Simulation summary

GaAlN2 in P3m1 was studied in PET-MAD-S 1.6 (machine-learned potential), where its formation energy equals -1.2 eV per atom.